| compound | symmetry | functional | calculated energy gap [eV] |
|---|---|---|---|
| CeTiV2O6 | P1 | HSE06 | 2.0 |